{"formula": "Mg5Hf3", "sg": "I4/mmm, no. 139", "xc": "HSE06 hybrid DFT", "conventional cell volume [Å³]": 349.1, "number of formula units Z": 2}
{"formula": "NbGa2Al", "sg": "I-4m2, no. 119", "xc": "r2SCAN meta-GGA", "unit cell volume [Å³]": 125.3, "number of formula units Z": 2}
{"formula": "ZrRhSb", "sg": "F-43m, no. 216", "xc": "GAM", "cell volume (Z = 4) [Å³]": 253.3, "volume per atom [Å³]": 21.11}
{"formula": "HfW2N3", "sg": "P2/m, no. 10", "xc": "DFT (PBEsol)", "unit cell volume (12 atoms) [Å³]": 126.3}
{"formula": "LiCoP3O9", "sg": "P212121", "xc": "r2SCAN+U", "unit cell volume [Å³]": 617.7, "number of formula units Z": 4}
{"formula": "Al6N4PAs", "sg": "P3m1", "xc": "optB88-vdW", "unit cell volume (12 atoms) [Å³]": 168.5}
{"formula": "BaCaBi2O4I2", "sg": "Amm2", "xc": "MACE-MPA-0 (machine-learned potential)", "unit-cell volume [Å³]": 488.4, "number of formula units Z": 2}
{"formula": "Hg3STe2", "sg": "Cmc2_1, no. 36", "xc": "Stillinger-Weber (force field)", "unit cell volume [Å³]": 732.2, "number of atoms in the cell": 24}